Calculations on Pt5Ge (space group C2/m) with r2SCAN yield a Pt 5d contribution to N(E_F) in states per eV per Pt atom of 0.70, a Ge 4s contribution to N(E_F) in states per eV per Ge atom of 0.083 and a Ge 4p contribution to N(E_F) in states per eV per Ge atom of 0.18.

Calculations on RhSn2 (space group I4/mcm, no. 140) with PBEsol+DMFT yield a highest long-lived on-site d-electron moment in the paramagnetic (PM) phase of 0.047 μB, a maximum instantaneous local moment of a d shell of 1.154 μB and a m*/m_band of 1.059.

With r²SCAN+rVV10, we obtain for Ba2InSbP (space group P21/m, no. 11) an elastic stiffness C44 of 10.1 GPa, an elastic stiffness C55 of 11.4 GPa, an elastic stiffness C66 of 11.8 GPa, an elastic stiffness C15 of 3.3 GPa, an elastic stiffness C25 of 0.2 GPa and an elastic stiffness C35 of 2.1 GPa.

Calculations on Pt4AgSn5 (space group Cmcm) with r2SCAN yield an average volume per atom of 20.8 Å³ per atom.

With r2SCAN, we obtain for CaCo2 (space group Fd-3m, no. 227) a mass per unit volume of 5.60 g/cm3, a signed distance to the hull of all other phases (positive above) of 179 meV/atom, a crystal binding energy relative to isolated atoms of 3.65 eV atom⁻¹ and a Fermi-level density of states of 0.68 per eV per atom.

Calculations on Tl4PdP2S8 (space group P-1, no. 2) with r²SCAN+rVV10 yield a nearest-neighbour P–S distance of 2.01 angstrom, a nearest-neighbour Pd–S distance of 2.36 angstrom and a nearest-neighbour Tl–S distance of 3.01 angstrom.

With r2SCAN, we obtain for a Ca3PdNi(010) slab (space group P21/m, no. 11) (4.2 Å thick film) a mean nearest-neighbor separation of 2.702 angstrom, a distance between the top and bottom atomic planes of the slab of 3.025 angstrom and a shortest interatomic distance d_min of 2.201 angstrom.

With PBEsol+SOC, we obtain for Rh5Au (space group P4/mmm, no. 123) a D(E) averaged from about 0.2 eV below to about 0.2 eV above E_F of 1.351 states/eV per atom.

With r²SCAN+rVV10, we obtain for Fr2YbAgBr6 (space group Fm-3m, no. 225) a ΔE_hull of 0.0 meV/atom and a mass per unit volume of 5.84 g/cm3.

Calculations on Cr2CoIr (space group P4/mmm) with r2SCAN yield a density of states at the Fermi energy including spin-orbit interaction of 0.98 per eV per atom and an atomisation energy per atom including spin-orbit effects of 4.52 eV atom⁻¹.

Calculations on SrScF5 (space group Immm, no. 71) with PBEsol yield a calculated smallest direct gap of 6.542 eV.

Calculations on CsClF4 (space group I4/mcm, no. 140) with r²SCAN shifted to the HSE06 gap yield an ordinary refractive index at 589 nm of 1.55 and a refractive index n_c at 589 nm of 1.71.